Simulation summary

When Pd2IrLa4 in No. 12 is calculated with r²SCAN, the average Bader volume of La is 27.6 Å^3, the average Bader volume of Ir is 33.7 Å^3 and the average Bader volume of Pd is 28.5 Å^3. When EuPtIn4 in Cmcm is calculated with r²SCAN, the average Bader volume of Eu is 21.3 Å^3, the average Bader volume of Pt is 25.6 Å^3 and the average Bader volume of In is 24.2 Å^3. We ran r²SCAN on AgPt2Mg3 in No. 123 and found that its average Bader volume of Mg is 5.5 Å^3, its average Bader volume of Pt is 27.4 Å^3 and its average Bader volume of Ag is 26.9 Å^3. When AuBrF6 in No. 4 is calculated with r2SCAN+rVV10, the average Bader volume of Au is 16.9 Å^3, the average Bader volume of Br is 17.0 Å^3 and the average Bader volume of F is 14.3 Å^3. We ran r²SCAN on Zn4Mg9Ca11 in No. 65 and found that its average Bader volume of Ca is 17.5 Å^3, its average Bader volume of Mg is 36.7 Å^3 and its average Bader volume of Zn is 41.8 Å^3. When Al3Cu4Mg in No. 123 is calculated with r²SCAN, the average Bader volume of Mg is 5.2 Å^3, the average Bader volume of Cu is 18.6 Å^3 and the average Bader volume of Al is 9.0 Å^3. We ran r²SCAN on Zn8Rh3 in No. 12 and found that its average Bader volume of Rh is 17.5 Å^3 and its average Bader volume of Zn is 12.0 Å^3. We ran r²SCAN on RuLiF4 in No. 14 and found that its average Bader volume of Li is 3.0 Å^3, its average Bader volume of Ru is 12.2 Å^3 and its average Bader volume of F is 12.9 Å^3. When SnMnLa2Se5 in No. 36 is calculated with r2SCAN+rVV10, the average Bader volume of La is 21.8 Å^3, the average Bader volume of Mn is 13.8 Å^3, the average Bader volume of Sn is 23.8 Å^3 and the average Bader volume of Se is 30.5 Å^3. When LaZrCu in Cmcm is calculated with r²SCAN, the average Bader volume of La is 24.5 Å^3, the average Bader volume of Zr is 22.4 Å^3 and the average Bader volume of Cu is 24.1 Å^3. When Ga3ZnAs4 in No. 121 is calculated with r²SCAN, the average Bader volume of Zn is 15.9 Å^3, the average Bader volume of Ga is 16.9 Å^3 and the average Bader volume of As is 28.5 Å^3. We ran r²SCAN on Au3Ag2Ba3 in No. 63 and found that its average Bader volume of Ba is 28.8 Å^3, its average Bader volume of Ag is 26.9 Å^3 and its average Bader volume of Au is 33.8 Å^3.